Simulation summary

Calculations on the (100) face of LaAl (Cmcm) (outermost layer La, subsurface 2 Al) with r2SCAN yield an electron work function of 2.3 eV. Calculations on Co4Ni (Immm) ((100) in-plane biaxial strain of -0.8%) with PET-OMat-S (machine-learned potential) yield a cell volume per atom of 11 Å3/atom. With PBEsol, we obtain for Sc3Fe2RuSi3 (Amm2) ((001) in-plane biaxial strain of -3.6%) a cell volume per atom of 14 Å3/atom. With r2SCAN, we obtain for MnCrNbTe4 (Cm) a K0 of 45 GPa. With r²SCAN+rVV10, we obtain for C4H6ClLiN2 (Pca21) a K0 of 9 GPa. Calculations on amorphous Si71Sr19La10 oxide with r²SCAN+rVV10 (remark: a learned potential made the glass; this method failed its lab check; its conductivities tend to be low) yield an Allen-Feldman thermal conductivity at 100 K of 0.356 W/(m K), an Allen-Feldman thermal conductivity at 150 K of 0.470 W/(m K), an Allen-Feldman thermal conductivity at 200 K of 0.549 W/(m K), an Allen-Feldman thermal conductivity at 250 K of 0.608 W/(m K), an Allen-Feldman thermal conductivity at 400 K of 0.715 W/(m K) and an Allen-Feldman thermal conductivity at 500 K of 0.755 W/(m K). Calculations on Mg7Ti9N16 (R-3m) (double counting: following, bands: r2scan, kelvin: 600, wavelength: 5000) with r²SCAN+DMFT at 600 K with no U on the anions, paramagnetic, from the conductivity under 0.5 eV yield an effective plasma frequency ωp from the DMFT optical spectral weight below 0.5 eV of 2.73 eV. With r²SCAN+rVV10, we obtain for Ag2HgGeTe3Se (Cm) an elastic stiffness constant C46 of -0.3 GPa. Calculations on CsK3Sn2Cl8 (P1) with HSE06 yield a calculated bandgap of 4.8 eV. Calculations on In3Ga3NPSb4 (Pmm2) with SOGGA (remark: doubtful: the cell and its end members may not have kept one structure) yield an enthalpy of mixing ΔH_mix from the Pmm2 end members In6NPSb4 and Ga6NPSb4 of 30.11 meV per atom. With DD-RSH-CAM, we obtain for a missing O atom (V_O) in Bi3Al5O12 (Ia-3d) (remark: further charges may be stable) an ε(2+/0) − Ev of 3.26 eV, an Ec − ε(2+/0) of 1.93 eV, an ε(0/2-) − Ev of 3.68 eV and an Ec − ε(0/2-) of 1.51 eV. With r2SCAN, we obtain for the (110) surface of L12 TaRh3 (Pm-3m) (ending in half a plane of Rh over TaRh) an out-of-plane displacement of outer rhodium atoms (positive away from the slab centre) of -0.14 Å. With r²SCAN+U, we obtain for K2Zn4Mn2Si4O15 (Imm2) a magnetic moment of 0.0 μB per atom. Calculations on Ru2ZrSi (Fm-3m) with r²SCAN with spin–orbit coupling (remark: The undoped crystal's own electrons and holes change the coefficient by 10 μV/K or more up to 10¹⁹ per cm³ at 600 K and up to 10¹⁹ at 900 K, and the second set's often at heavier doping and lower temperature too. Those values hang on the gap, and on giving electrons and holes the same relaxation time. HSE06 gives these bands a gap of 0.89 eV) yield a ni(300 K) of 2.2e+16 per cm³, a ni(600 K) of 2.4e+18 per cm³ and a ni(900 K) of 1.5e+19 per cm³. With r2SCAN, we obtain for Ca4PdAg3 (P4/mmm) a resistivity × MFP, worst axis of 13.9 ×10⁻¹⁶ Ω m². With OFR2, we obtain for MgCdPt4Ga2 (Cmmm) a formation energy of -0.6 eV atom⁻¹.